Computed values

Sr₃(BO₃)As (P6₃/mmc, #194) (at 300 kelvin) was studied in r²SCAN, where its lattice thermal conductivity within one 100 nm grain (a) equals 2.3 W/(m K), its lattice thermal conductivity within one 100 nm grain (b) equals 2.3 W/(m K) and its lattice thermal conductivity within one 100 nm grain (c) equals 1.9 W/(m K).
Within r²SCAN, α-NaAlO₂ (R3̄m, #166) (at 600 kelvin) is found to have a lattice thermal conductivity within one 100 nm grain (a) of 11 W/(m K), a lattice thermal conductivity within one 100 nm grain (b) of 11 W/(m K) and a lattice thermal conductivity within one 100 nm grain (c) of 4.5 W/(m K).
Within r2SCAN+rVV10, BiSnBS₄ (P2₁, #4) (at 300 kelvin) is found to have a lattice thermal conductivity within one 100 nm grain (a) of 0.48 W/(m K), a lattice thermal conductivity within one 100 nm grain (b) of 1.2 W/(m K) and a lattice thermal conductivity within one 100 nm grain (c) of 0.38 W/(m K).
Within r²SCAN, α-ZnP₂O₆ (at 300 kelvin) is found to have a lattice thermal conductivity within one 100 nm grain (a) of 2.1 W/(m K), a lattice thermal conductivity within one 100 nm grain (b) of 2.0 W/(m K) and a lattice thermal conductivity within one 100 nm grain (c) of 6.8 W/(m K).
MnZr(BO₃)₂ (R3̄, #148) (at 600 kelvin) was studied in r2SCAN+U, where its lattice thermal conductivity within one 100 nm grain (a) equals 3.3 W/(m K), its lattice thermal conductivity within one 100 nm grain (b) equals 3.3 W/(m K) and its lattice thermal conductivity within one 100 nm grain (c) equals 2.1 W/(m K).
Within r²SCAN, NiGaS2 (I212121) (at 600 K) is found to have a lattice thermal conductivity within one 100 nm grain (a) of 1.5 W/(m K), a lattice thermal conductivity within one 100 nm grain (b) of 1.5 W/(m K) and a lattice thermal conductivity within one 100 nm grain (c) of 1.4 W/(m K).
Within r²SCAN, SrGa₂O₄ (P2₁/c, #14) (at 300 kelvin) is found to have a lattice thermal conductivity within one 100 nm grain (a) of 1.2 W/(m K), a lattice thermal conductivity within one 100 nm grain (b) of 1.3 W/(m K) and a lattice thermal conductivity within one 100 nm grain (c) of 1.3 W/(m K).
4H-AlN (P6₃mc, #186) (at 300 kelvin) was studied in r²SCAN, where its lattice thermal conductivity within one 100 nm grain (a) equals 93 W/(m K), its lattice thermal conductivity within one 100 nm grain (b) equals 93 W/(m K) and its lattice thermal conductivity within one 100 nm grain (c) equals 68 W/(m K).
Within r²SCAN, BaScSe₂F (P4/mmm, #123) (at 600 kelvin) is found to have a lattice thermal conductivity within one 100 nm grain (a) of 1.6 W/(m K), a lattice thermal conductivity within one 100 nm grain (b) of 1.6 W/(m K) and a lattice thermal conductivity within one 100 nm grain (c) of 3.1 W/(m K).
LaAlIrO6 (P-31c) (at 600 K) was studied in r²SCAN, where its lattice thermal conductivity within one 100 nm grain (a) equals 2.3 W/(m K), its lattice thermal conductivity within one 100 nm grain (b) equals 2.3 W/(m K) and its lattice thermal conductivity within one 100 nm grain (c) equals 1.9 W/(m K).
LiInP₂O₇ (P2₁, #4) (at 300 kelvin) was studied in r²SCAN, where its lattice thermal conductivity within one 100 nm grain (a) equals 2.1 W/(m K), its lattice thermal conductivity within one 100 nm grain (b) equals 1.9 W/(m K) and its lattice thermal conductivity within one 100 nm grain (c) equals 2.0 W/(m K).
KZn₄SbO₇ (P6₃mc, #186) (at 300 kelvin) was studied in r²SCAN, where its lattice thermal conductivity within one 100 nm grain (a) equals 3.5 W/(m K), its lattice thermal conductivity within one 100 nm grain (b) equals 3.5 W/(m K) and its lattice thermal conductivity within one 100 nm grain (c) equals 3.0 W/(m K).
LaBiO₃ (R3̄, #148) (at 300 kelvin) was studied in r²SCAN, where its lattice thermal conductivity within one 100 nm grain (a) equals 1.9 W/(m K), its lattice thermal conductivity within one 100 nm grain (b) equals 1.9 W/(m K) and its lattice thermal conductivity within one 100 nm grain (c) equals 1.7 W/(m K).
CaHfN₂ (R3̄m, #166) (at 300 kelvin) was studied in r²SCAN, where its lattice thermal conductivity within one 100 nm grain (a) equals 12 W/(m K), its lattice thermal conductivity within one 100 nm grain (b) equals 12 W/(m K) and its lattice thermal conductivity within one 100 nm grain (c) equals 4.4 W/(m K).
Sr3CaSe4 (Cmmm) (at 600 K) was studied in r2SCAN+rVV10, where its lattice thermal conductivity within one 100 nm grain (a) equals 3.0 W/(m K), its lattice thermal conductivity within one 100 nm grain (b) equals 2.8 W/(m K) and its lattice thermal conductivity within one 100 nm grain (c) equals 3.3 W/(m K).
SrGa₂Si₂O₈ (C2/c, #15) (at 300 kelvin) was studied in r²SCAN, where its lattice thermal conductivity within one 100 nm grain (a) equals 1.1 W/(m K), its lattice thermal conductivity within one 100 nm grain (b) equals 0.99 W/(m K) and its lattice thermal conductivity within one 100 nm grain (c) equals 0.96 W/(m K).